Calculated properties

With r²SCAN, we obtain for Sn2Sc6ON in No. 225 a volume of 17.5 Å³ per atom.
Calculations on NiPu2HfS5 in Cmc21 with r²SCAN yield a net moment of 1.11 μB per atom.
Calculations on the (111) surface of L12 Pt3In in Pm-3m (ending in Pt3In over Pt3In) with r²SCAN yield an outer atoms move out from slab middle (Pt) of -0.09 Å and an outer atoms move out from slab middle (In) of 0.14 Å.
With r²SCAN+rVV10, we obtain for Cs2RbRhO2 in Pnnm an electron density of states mass of 20 m_e, an effective density of conduction states at 300 K of 2.3e+21 per cm³, a distance to the next conduction band of its spin of 0.00 eV, a hole mass of 3.0 m_e, a hole density of states mass of 6.0 m_e and an effective density of valence states at 300 K of 3.7e+20 per cm³.
With r²SCAN+rVV10, we obtain for ZrTbSb in No. 139 a unscreened plasma energy of free electrons of 3.29 eV, a least unscreened plasma energy over polarisations of 2.64 eV, a lowest plasmon of 16.22 eV, a sunlight absorbed by an opaque piece of 50 %, a daylight through a 10 nm film of 33 % and a width of hyperbolic range of 0.00 eV.
With HSE06, we obtain for a phosphorus-site vacancy in InCa3P3 in No. 62 (site 4c at 0.25 0.25 0.63) (remark: further charges may be stable) a transition level above valence band (+3/+1) of 0.20 eV, a transition level below conduction band (+3/+1) of 1.47 eV, a transition level above valence band (+1/0) of 1.66 eV and a transition level below conduction band (+1/0) of 0.01 eV.
With r²SCAN+rVV10, we obtain for Rh(111)/TiAl-terminated Ti3AlN(111) (remark: this method failed its lab check) a work of separation of 6.20 J/m², a work of adhesion (at most twice the metal's surface energy) of 5.34 J/m² and a contact angle of 0 degrees.
With HSE06, we obtain for Ga on Al's site in amorphous HfAl2O5 (mean over sites) (remark: this method failed its lab check; a learned potential made the glass; the carrier often lies away from the defect) a transition level above valence band (+1/0) of 0.76 eV and a transition level below conduction band (+1/0) of 4.97 eV.